DFT results

| formula | symmetry | functional | remark | result |
|---|---|---|---|---|
| Ni6GaAl5 | Cmmm | PBEsol | - | cell volume 281.7 Å³; number of atoms in the cell 24 |
| VCo3N | P4/mmm | PBEsol | - | cell volume 50.74 Å³; number of formula units Z 1; volume per atom 10.15 Å³ |
| Na3Li4Cu2Br11 | P-1 | r2SCAN | - | cell volume 517.6 Å³; number of atoms in the cell 20; volume per atom 25.88 Å³ |
| CsAuO2 | Cmcm | r2SCAN+D3(BJ)-ATM | - | cell volume (16 atoms) 385.7 Å³ |
| Au7Tl2 | R-3m | r2SCAN | - | cell volume (hexagonal axes, Z = 6) 1143 Å³ |
| strontianite (SrCO3) | Pnma | PBE+D3 | - | cell volume 267.4 Å³; number of formula units Z 4 |
| LuY2FeCo8 | R3m | r2SCAN | - | cell volume (hexagonal axes) 523.8 Å³; number of formula units Z 3 |
| TaSb2 | I4/mmm | optB88-vdW | doubtful: it relaxed to a cell whose proportions differ from the given one's by over 8% | cell volume (6 atoms) 142.4 Å³ |
| NaLiTi2O4 | C2/m | MACE-MPA-0 (machine-learned potential) | - | cell volume 164.6 Å³; number of formula units Z 2 |
| V3Zn | Pm-3n | r2SCAN | - | cell volume (Z = 2) 110.2 Å³ |
| Rb5Cl4I | C2/m | PET-OMat-S (machine-learned potential) | - | cell volume 808.8 Å³; number of formula units Z 2 |
| Pd7Pt2Ga2 | Imm2 | r2SCAN | - | cell volume 333.3 Å³; number of formula units Z 2 |
| La3Cu4Zn2 | C2/m | r2SCAN | - | cell volume (Z = 2) 384.1 Å³; volume per atom 21.34 Å³ |
| hexagonal TiB2 | - | RPBE | - | cell volume 26.17 Å³; number of formula units Z 1; volume per atom 8.725 Å³ |
| TaSi2 | Cmcm | CHGNet 0.3.0 (machine-learned potential) | - | cell volume (Z = 4) 179.4 Å³ |
| Ba3Ir4Ge4 | I-43m | r2SCAN | - | cell volume (Z = 2) 486.4 Å³ |
| SiO2 | I-4 | PBE | - | cell volume 395.3 Å³; number of formula units Z 8 |
| BaPbW2O8 | I-4m2 | N12 | - | cell volume (Z = 2) 435.7 Å³ |
| TiTa | P21/m | r2SCAN | - | cell volume (12 atoms) 211.4 Å³; volume per atom 17.62 Å³ |
| CaZn3V2O8 | R-3m | r2SCAN | - | cell volume (hexagonal axes, 42 atoms) 468.2 Å³ |
| RhTeI | C2/m | r2SCAN+rVV10 | - | cell volume 338.3 Å³; number of atoms in the cell 12 |
| MgCdZnS3 | P63mc | LDA | - | cell volume (12 atoms) 258.2 Å³; volume per atom 21.52 Å³ |
| Mg6As2BiSb | Fmm2 | PBEsol | - | cell volume (Z = 4) 1085 Å³; volume per atom 27.12 Å³ |
| Y2SiTe | I41/amd | HSE06 | - | cell volume 437.0 Å³; number of formula units Z 4; volume per atom 27.31 Å³ |
| L10 NiFe | - | PBE | - | cell volume 22.78 Å³; number of atoms in the cell 2 |
| HfSe5 | Cmcm | r2SCAN+rVV10 | - | cell volume 623.8 Å³; number of formula units Z 4 |
| Sc2MnCo4Al | P4/mmm | r2SCAN | - | cell volume (Z = 1) 107.9 Å³ |
| SrAgCu2 | R3m | PET-MAD-S 1.6 (machine-learned potential) | - | cell volume (hexagonal axes) 257.3 Å³; number of formula units Z 3; volume per atom 21.44 Å³ |
| Ti5B2Te | I4/mcm | r2SCAN | - | cell volume 460.5 Å³; number of formula units Z 4 |
| Nb3W3AlSn | R3 | HSE06 | - | cell volume (hexagonal axes) 403.4 Å³; number of formula units Z 3 |
| LaScPt2Ge2 | C2/m | r2SCAN | - | cell volume (Z = 2) 238.7 Å³ |
| LaSi2Al2 | I4/mmm | vdW-DF3-opt2 | - | cell volume (10 atoms) 192.4 Å³ |